First-principles data

1. Ag2ZnNiF6 (P-1, no. 2): HSE06 optical permittivity ε_opt 2.71, index of refraction (n) 1.64, birefringence 0.010, reflectance in the transparent region below the gap 0.059, electronic polarizability αe 10.6 Å³ per formula unit
2. Sr2TiPt4Ga3 (P-4m2, no. 115): r²SCAN magnetization M 0.00 μB per atom
3. Ca2Pt2In3 (C2/m, no. 12): r²SCAN L* value 79, a* value 0.00, CIE b* 5, C*ab 5
4. ordered Mg0.5Cd0.25Zn0.25Se (I-42m, no. 121): PET-OMAD-S+D3(BJ) (machine-learned potential) stiffness matrix element C44 20.59 GPa, Hill-averaged Poisson ratio 0.375, longitudinal wave speed cL in a polycrystal 4.040 km/s, vt (polycrystal) 1.808 km/s, Debye temperature from elastic wave velocities 208.3 K
5. Mg2CdO3 (Cc, no. 9): HSE06 calculated VBM–CBM gap 3.21 eV
6. Zr2CoPdZn (P21/m, no. 11): r²SCAN DOS at the Fermi level 0.56 per eV per atom
7. FeTaO4 (P2/c, no. 13): HSE06 size of the largest magnetic moment inside any iron atomic sphere 4.06 μ_B, size of the largest magnetic moment inside any oxygen atomic sphere 0.15 μ_B; vs observed: FeTaO4 (P42/mnm): ordered moment 2.96 μB (for Fe, 77 K)
8. PaFeH5 (Immm, no. 71): HSE06 size of the largest magnetic moment inside any iron atomic sphere 0.86 μ_B, size of the largest magnetic moment inside any protactinium atomic sphere 0.72 μ_B
9. K2HgTeSe (P21/m, no. 11): r2SCAN+rVV10 principal EFG component Vzz at the Te site 29.6 ×10²¹ V/m², EFG asymmetry parameter η at the Te site 0.81, principal EFG component Vzz at the Se site 34.6 ×10²¹ V/m², EFG asymmetry parameter η at the Se site 0.24
10. HBO2 (P21/c, no. 14): r2SCAN+rVV10 second-order elastic constant C46 -23.2 GPa
11. (NO2)PF6 (Cmmm, no. 65): r2SCAN+rVV10 energy above hull (E_hull) 8 meV/atom, energy of cohesion 3.93 eV/atom, ρ_calc 2.81 g cm⁻³
12. Ba2AgAu7 (P-4m2): r²SCAN DOS at the Fermi level 0.23 per eV per atom
13. Cs2K4Zn2O5 (C2/m, no. 12): r²SCAN electron occupation of the 5p subshell per cesium atom 5.9, mean energy of the filled cesium 5p states measured from the valence band edge -8.72 eV, electron occupation of the 3p subshell per potassium atom 6.0, mean energy of the filled potassium 3p states measured from the valence band edge -13.01 eV, electron occupation of the 3d subshell per zinc atom 9.9, mean energy of the filled zinc 3d states measured from the valence band edge -5.16 eV
14. 4H-SiC (P63mc, no. 186), Ge(Si), Wyckoff 2b, x = 1/3, y = 2/3, z = 0.25, at the chemical potential limit most favourable to the defect: r2SCAN with HSE06 band edges formation energy in the 0 charge state with the Fermi level at the valence band maximum 0.84 eV
15. Ba3PoSe2 (P-3m1, no. 164): r2SCAN shifted to the HSE06 gap+SOC refractive index in the long-wavelength limit 2.33, optical permittivity ε_opt 5.43, index of refraction at 589 nm 2.69, long-wavelength birefringence 0.009, birefringence at a wavelength of 589 nm 0.054, direct-transition absorption onset at α = 1 × 10⁴ cm⁻¹ 2.08 eV
16. Sc6CuSn2 (P-62m, no. 189), partner: sapphire(0001): r²SCAN interfacial work of adhesion to the α-alumina (0001) surface, computed with r2SCAN 2.75 J m⁻²
17. C13H14N2O3 (P-1, no. 2): HSE06 calculated VBM–CBM gap 3.11 eV
18. Cr3BeP2 (Pmc21, no. 26): r²SCAN volume 12.0 Å³ per atom
19. Ca2TaWO6 (P21/m): r2SCAN+U volume 12.3 Å³ per atom
20. ordered Sn0.5Ge0.5O2 (Pmmm, no. 47): MACE-MPA-0+D3(BJ) (machine-learned potential) heat of formation -1.83 eV/atom
21. IrF4 (Fdd2, no. 43): r²SCAN effective hole mass parallel to b 4.5 m₀, hole mass along the a-axis 8.8 m₀
22. Ru6BSi2 (P-62m, no. 189): PBEsol+DMFT calculated VBM–CBM gap 0.00 eV
23. HoCuO2 (R-3m, no. 166): r²SCAN ρ_calc 7.20 g cm⁻³, decomposition energy ΔEd (compound minus competing phases) 25 meV/atom
24. C6H4ClNO2 (P1, no. 1): rVV10 lowest optical phonon frequency at Γ (imaginary shown as negative) 67.97 cm^-1
25. Ba2MgReN4 (P21/m, no. 11), calculated at 600 K: r²SCAN (remark: metallic, and in good metals electrons carry most of the heat; the lattice part leaves out scattering by electrons, so may be too high) a-axis lattice thermal conductivity of a single 100 nm grain 1.4 W/m-K, κL ∥ b (within one 100 nm grain) 1.9 W/m-K, κL along c in a single 100 nm grain 1.8 W/m-K
26. ordered IrIn0.5Ga0.5 (P4/mmm, no. 123): r²SCAN L* value 72, a* value 1, CIE b* 3, C*ab 3
27. (111)-oriented LiRhZnSn surface (F-43m, no. 216): r²SCAN (remark: on the Zn side of (111), next to Rh) r2SCAN H2* dissociation barrier 0.00 eV, final-state energy for H2 dissociation onto adjacent sites (r2SCAN) -0.44 eV
28. Sn2TiSiO6 (R3, no. 146): r2SCAN+rVV10 ρ_calc 4.747 g cm⁻³, ⟨dNN⟩ 1.870 Å, cell parameter a 4.899 Å, unit-cell edge length c 20.67 Å, average Ti-site bond length (6 nearest neighbors) 1.941 Å
29. NaYCo4O8 (F-43m), -3% biaxial strain in the (001) plane: TPSS calculated lowest direct band-gap energy E_dir 1.161 eV
30. BaBiSe2F (P4/nmm, no. 129): r2SCAN+rVV10 (remark: has imaginary modes) largest imaginary phonon frequency -77 cm^-1, phonon cutoff frequency 352 cm^-1, highest LO phonon frequency at Γ 352 cm^-1
31. SnSi2O6 (C2/c), (11-1) surface, ending in O over Si: r²SCAN calculated band gap energy at the crystal face 3.42 eV
32. (110)-oriented thiospinel CuIr2S4 surface, terminated by S over Ir: r²SCAN vacuum work function 5.21 eV